Simulation summary

the (010) AlAg₂ surface in P2₁/m (8.9 Å thick layer) was studied in TM, where its DOS within ~0.2 eV of E_F equals 0.308 states/eV per atom.